When As (Im-3m) is calculated with r2SCAN+rVV10, the volume of the conventional unit cell is 37.14 Å³, the number of atoms in the cell is 2 and the volume per atom is 18.57 Å³. We ran HSEsol on beta-FeB (Pnma) and found that its volume of the conventional unit cell (Z = 4) is 68.08 Å³. When spinel zinc gallate (Fd-3m) is calculated with DFT-LDA, the volume of the conventional unit cell (56 atoms) is 565.0 Å³. When UCoSiC (P4/nmm) is calculated with r2SCAN meta-GGA, the volume of the conventional unit cell (Z = 2) is 110.1 Å³ and the volume per atom is 13.76 Å³.